crystal  symmetry  system  method  remark  result
cubic struvite analogue CsMgAsO4·6H2O  -  -  r²SCAN  signs depend on the cell's orientation  second-harmonic coefficient (d14) 0.87 pm/V
ScSI  Pmmn, No. 59  geometry: r2SCAN-rVV10  an optimally tuned hybrid with spin-orbit coupling  -  computed band gap 3.5 eV